First-principles data

ZnFeGaO4 (zinc iron gallium oxide) [#74], at T = 600 K by r2SCAN+U → a-axis lattice thermal conductivity 9.1 W/mK, κ_lat (b axis) 9.0 W/mK, κ_L,c 9.3 W/mK
HfMo2O8 [C2/c] by r2SCAN+rVV10 → magnetic moment per atom 0.00 μB/atom
Rb4HBr2Cl [#10] by r2SCAN+rVV10 → E_hull 20 meV/atom, crystal binding energy relative to isolated atoms 2.85 eV/atom, volumetric mass density 3.11 g cm⁻³
Zr2Hf3S9Te [#8], two-dimensional (2D) nanosheet, 1-layer by HSE06+D3 → cleavage energy 0.23 J/m2
In0.5Ga0.5P/GaAs0.8125P0.1875 heterojunction on GaAs(001) by HSE06+SOC → barrier height for electrons going from In0.5Ga0.5P to GaAs0.8125P0.1875 -0.076 eV, barrier height for holes going from In0.5Ga0.5P to GaAs0.8125P0.1875 -0.405 eV, calculated E_g(In0.5Ga0.5P) 1.940 eV, calculated E_g(GaAs0.8125P0.1875) 1.459 eV
Y5PSe4 [#139] by DFT (r2SCAN) → maximum ρλ over the transport axes 32.3 ×10⁻¹⁶ Ω m²
GaZnCaSi5As2 [#164] by hybrid DFT (HSE06) → calculated energy band gap 0.91 eV
Ta3NbS8 (tantalum niobium sulfide) [#166] by hybrid DFT (HSE06) → calculated energy band gap 0.00 eV
MgNi6P4 (magnesium nickel phosphide) [#187] by DFT (r2SCAN) → Ni 3d partial density of states at the Fermi level per eV per Ni atom 0.55, P 3p partial density of states at the Fermi level per eV per P atom 0.34
RhI2Cl [#12] by r2SCAN+rVV10 → volume per atom 29.6 Å3/atom
crystalline IrMo/a-Al2O3 interface, interfacial oxygen 2 nm⁻² by DFT (r2SCAN) (remark: a learned potential made the glass; this method failed its lab check) → effective work function (EWF) 5.107 eV
Al3GaInY2N7 [#8] by r2SCANh → calculated minimum vertical band gap 2.977 eV